Calculations on orthorhombic CsK₃Cl₄ (Cmmm) (under biaxial strain of +3% in the (010) plane) with GGA-PBEsol yield a volume of 34.9 Å^3/atom.